Calculated properties

Calculations on V3CrN4 [R-3m] with PBEsol yield a volume of the conventional unit cell (hexagonal axes) of 202.8 Å³ and a number of formula units Z of 3.
With r2SCAN, we obtain for CrTa$_{5}$ [P$\bar{3}$m1, No. 164] a volume of the conventional unit cell of 101.9 Å³, a number of atoms in the cell of 6 and a volume per atom of 16.98 Å³.
With r2SCAN, we obtain for Ba$_{2}$Br$_{2}$H$_{5}$KNa$_{2}$ [I4/mmm, No. 139] a volume of the conventional unit cell (24 atoms) of 525.1 Å³.
Calculations on CHfNZr [P3m1, No. 156] with PET-OMAD-S (machine-learned potential) yield a volume of the conventional unit cell (4 atoms) of 49.71 Å³ and a volume per atom of 12.43 Å³.
Calculations on BaGa$_{3}$Ni [I4mm, No. 107] with SevenNet-l3i5 (machine-learned potential) yield a volume of the conventional unit cell of 213.2 Å³ and a number of atoms in the cell of 10.
Calculations on Mn3Ni7Ge2 [I4/mmm] with r2SCAN yield a volume of the conventional unit cell (Z = 2) of 283.0 Å³.
Calculations on O$_{4}$TaTi [Cmc2$_{1}$, No. 36] with SevenNet-0 (machine-learned potential) yield a volume of the conventional unit cell (Z = 4) of 310.8 Å³ and a volume per atom of 12.95 Å³.
Calculations on K2CdZr3S8 [R3m] with r²SCAN+rVV10 yield a volume of the conventional unit cell (hexagonal axes, 42 atoms) of 1147 Å³.
Calculations on IrV$_{3}$Zr$_{2}$ [R$\bar{3}$m, No. 166] with BEEF-vdW yield a volume of the conventional unit cell (hexagonal axes) of 300.5 Å³ and a number of formula units Z of 3.
Calculations on DyPt6Ni2As2 [C2/m] with PBE yield a volume of the conventional unit cell of 357.9 Å³ and a number of formula units Z of 2.
With AM05, we obtain for AgAl [R$\bar{3}$m, No. 166] a volume of the conventional unit cell (hexagonal axes) of 97.06 Å³, a number of formula units Z of 3 and a volume per atom of 16.18 Å³.
With r2SCAN, we obtain for EuHgInNa [P4/nmm, No. 129] a volume of the conventional unit cell (Z = 2) of 219.1 Å³.